DFT results

AlAg2 (Immm, orthorhombic)
functional: DFT-r2SCAN
volume of the conventional unit cell: 98.24 Å³
number of atoms in the cell: 6